Computed values

r2SCAN with HSE06 band edges run on olivine-type Mg2SiS4, Li atom occupying a Mg lattice site, 4c (0.23, 0.25, 0.49) finished: zero-phonon line energy E_ZPL for capture of an electron by the defect with charge 0 = 3.33 eV, reorganization energy for electron capture by the q = 0 defect = 0.51 eV, average phonon energy for electron capture in charge state 0 = 41 meV, lower bound to the Huang-Rhys S factor for electron capture at a centre in charge state 0 = 12.6, classical ΔEb for nonradiative electron capture at charge 0 = 3.87 eV, emission peak energy for radiative electron capture in charge state 0 = 2.82 eV